First-principles data

Within DFT-LDA, triclinic AgAlS3SnTe (space group #1) (remark: doubtful: it includes the strain energy of another functional's geometry) is found to have an AgAlSnTe4–AgAlSnS4 mixing energy (I-4 endmembers as reference) of 11.52 meV per atom.